The Se 3d5/2 core level of 2H-MoSe2 [P63/mmc] was studied in hybrid DFT (HSE06), where its EB measured from E_VBM equals 53.25 eV.

α-cobalt pyrophosphate (calculated at 600 K) was studied in r2SCAN+U, where its lattice thermal conductivity equals 2.2 W/m-K, its isotopically pure κph equals 2.2 W/m-K, its lattice thermal conductivity including grain-boundary scattering (100 nm grains) equals 1.9 W/m-K, its phononic thermal diffusivity equals 0.67 mm²/s, its constant-volume heat capacity equals 3.24 MJ/(m³ K) and its heat-capacity-weighted anharmonic linewidth-to-frequency ratio in percent equals 4.6.

Al2Zn5 [P4/mbm, No. 127] was studied in DFT (r2SCAN), where its absorption cross section per unit volume of a small sphere in water from 400 to 700 nm equals 5.0 μm²/μm³ and its absorption cross section per unit volume of a small sphere in water from 700 to 1350 nm equals 1.4 μm²/μm³.

AgPd2Ca3 [Cmmm, No. 65] was studied in DFT (r2SCAN), where its ε2^inter(3 eV) equals 4.4 and its ε2^inter(5 eV) equals 3.7.

Within hybrid DFT (HSE06), the Si 2p3/2 core level of stannite-type HgCu2SiTe4 is found to have an EB measured from E_VBM of 100.34 eV.

Co5Fe2 [P-1, No. 2] was studied in DFT (r2SCAN), where its Fe-site Vzz equals -1.22 ×10²¹ V/m² and its EFG asymmetry parameter η at the Fe site equals 0.93.

Within DFT (r2SCAN), CaLaAuIn [F-43m] is found to have a Ca 3d contribution to N(EF) in states per eV per Ca atom of 0.34, a La 5d contribution to N(EF) in states per eV per La atom of 0.75, a La 4f contribution to N(EF) in states per eV per La atom of 0.12, an Au 5d contribution to N(EF) in states per eV per Au atom of 0.14, an In 5s contribution to N(EF) in states per eV per In atom of 0.027 and an In 5p contribution to N(EF) in states per eV per In atom of 1.01.

Al5ZnPd5 [P3m1, No. 156] was studied in DFT (r2SCAN), where its mean atomic volume equals 14.9 A^3/atom.